DFT results

ThMnNi4 (P-62m) was studied in r²SCAN, where its unit cell volume (18 atoms) equals 262.6 Å³. Ta3Sc2Zn (P4/mmm) was studied in HSE06, where its unit cell volume equals 113.6 Å³, its number of atoms in the cell equals 6 and its volume per atom equals 18.93 Å³. Fr2Rh3S4 (Fmmm) was studied in r2SCAN+rVV10, where its unit cell volume equals 939.6 Å³ and its number of formula units Z equals 4. RbK3Pt2C4 (P3m1) was studied in r2SCAN+rVV10, where its unit cell volume equals 238.8 Å³ and its number of formula units Z equals 1. Within r²SCAN, Mg5PbBi2 (I-4m2) is found to have a unit cell volume of 472.3 Å³, a number of formula units Z of 2 and a volume per atom of 29.52 Å³. Within HSEsol, Zr3N2 (R-3m) is found to have a unit cell volume (hexagonal axes) of 211.8 Å³ and a number of atoms in the cell of 15. AuAlWO6 (P222) was studied in r²SCAN, where its unit cell volume equals 401.4 Å³ and its number of formula units Z equals 4. lanthanum orthoferrite (R-3c) was studied in MACE-MPA-0 (machine-learned potential), where its unit cell volume (hexagonal axes, 30 atoms) equals 376.5 Å³. La3Sc (Pm-3m) was studied in LDA, where its unit cell volume equals 119.8 Å³ and its number of formula units Z equals 1. Within r²SCAN, MgCu2Zn3O6 (P31m) is found to have a unit cell volume of 140.4 Å³ and a number of atoms in the cell of 12. Within PBE, MnCuSb (P4/nmm) is found to have a unit cell volume (6 atoms) of 105.4 Å³ and a volume per atom of 17.56 Å³. VSCl (C2/m) was studied in LDA, where its unit cell volume equals 205.4 Å³, its number of formula units Z equals 4 and its volume per atom equals 17.11 Å³. Mg2MnWN4 (P3m1) was studied in r²SCAN, where its unit cell volume (Z = 1) equals 75.28 Å³. Within OFR2, AgRa2ReS5O (I4mm) is found to have a unit cell volume (Z = 2) of 447.8 Å³ and a volume per atom of 22.39 Å³. magnesium metatitanate (C2/c) was studied in SevenNet-0 (machine-learned potential), where its unit cell volume equals 476.2 Å³, its number of atoms in the cell equals 40 and its volume per atom equals 11.90 Å³. Within LDA, La2GaAlSe6 (C2/m) is found to have a unit cell volume of 468.4 Å³ and a number of formula units Z of 2. CoPd2F6 (P42/mnm) was studied in r2SCAN+U, where its unit cell volume equals 238.5 Å³ and its number of atoms in the cell equals 18. Within r2SCAN+U+rVV10, Cs2NaMoCl6 (R3) is found to have a unit cell volume (hexagonal axes, Z = 9) of 2593 Å³. Within r²SCAN, Ra3In2O5F2 (I4/mmm) is found to have a unit cell volume of 419.8 Å³, a number of formula units Z of 2 and a volume per atom of 17.49 Å³. Within r²SCAN, Ni3CdB (Pm-3m) is found to have a unit cell volume (5 atoms) of 57.80 Å³. Within MACE-MPA-0 (machine-learned potential), Ga3AlAs2Sb2 (Pmm2) is found to have a unit cell volume (8 atoms) of 212.9 Å³. Within TPSS, Pd4Mg3Al (Im-3m) is found to have a unit cell volume of 245.8 Å³ and a number of atoms in the cell of 16. Within r2SCAN+rVV10, SnZrMoSe6 (P3m1) is found to have a unit cell volume (Z = 1) of 216.1 Å³. Within r2SCAN+D3(BJ)+SOC, WPtCu (P4/nmm) is found to have a unit cell volume of 83.66 Å³ and a number of formula units Z of 2. Rb2H2TeO5 (P-1) was studied in r²SCAN, where its unit cell volume equals 307.0 Å³ and its number of atoms in the cell equals 20. Zr5NbC5 (C2/m) was studied in r²SCAN, where its unit cell volume (22 atoms) equals 304.2 Å³. Within HSE12s, RbTlI2O6 (Pm) is found to have a unit cell volume of 188.7 Å³ and a number of atoms in the cell of 10. Within PET-OMAD-S (machine-learned potential), Ga3Al3SbP2As3 (Cm) is found to have a unit cell volume (Z = 2) of 545.8 Å³. Within vdW-DF2, Li3CrO8 (I-42m) is found to have a unit cell volume (Z = 2) of 247.4 Å³. Within r²SCAN, Y3Ga3Ti2O12 (Ia-3d) is found to have a unit cell volume of 1906 Å³, a number of atoms in the cell of 160 and a volume per atom of 11.91 Å³. Within LDA, tin (Fm-3m) is found to have a unit cell volume of 106.3 Å³, a number of atoms in the cell of 4 and a volume per atom of 26.58 Å³. ordered LiMg0.5Cd0.5As (P-4m2) was studied in BEEF-vdW, where its unit cell volume (6 atoms) equals 124.6 Å³.